Simulation summary

Calculations on B3 Ru2 in P63/mmc with hybrid DFT (HSE06) yield a unit-cell volume (Z = 2) of 91.85 Å³.